DFT results

According to r2SCAN+U, Cr(BF4)2 in #15 (evaluated at temperature T = 300 K) has a κL at 100 nm grain size of 0.93 W/(m K), a phonon thermal diffusivity Dph of 0.41 mm²/s and an isochoric heat capacity per unit volume of 2.35 MJ/(m³ K).